Computed values

Si2GeSn (P3m1)
functional: PBEsol
volume of the unit cell: 95.65 Å³
number of formula units Z: 1

CaCdSn (P-62m)
functional: r2SCAN
volume of the conventional unit cell: 238.2 Å³
number of atoms in the cell: 9
volume per atom: 26.47 Å³

indium gallium aluminum arsenide InGa2Al2As5 (R3m)
functional: PBEsol
conventional cell volume (hexagonal axes, 30 atoms): 715.3 Å³

calcium iron antimonide CaFe4Sb12 (Im-3)
functional: LDA
cell volume V: 725.9 Å³
number of formula units Z: 2

LaYNBr3 (C2/m)
functional: r2SCAN+rVV10
unit cell volume (Z = 4): 659.8 Å³

barium bismuth iron sulfide Ba2BiFeS5 (Pnma)
functional: LDA
cell volume V (Z = 4): 863.3 Å³
volume per atom: 23.98 Å³

CaAlSiH (P3m1)
functional: r2SCAN+rVV10
unit cell volume (Z = 1): 69.08 Å³

2H-niobium(IV) sulfide
functional: HSE06+D3(BJ)
unit-cell volume (Z = 2): 106.0 Å³

strontium zirconium tin oxide Sr2ZrSnO6 (Pmm2)
functional: PBEsol
conventional cell volume: 137.9 Å³
number of atoms in the cell: 10
volume per atom: 13.79 Å³

Cs2K2Na3LiTe4 (Fmm2)
functional: vdW-DF2
unit-cell volume: 1870 Å³
number of formula units Z: 4

gallium monoarsenide
functional: LAK
unit cell volume (Z = 4): 191.0 Å³
volume per atom: 23.88 Å³

marcasite-type RuSb2 (Pnnm)
functional: r2SCAN
cell volume (Z = 2): 129.0 Å³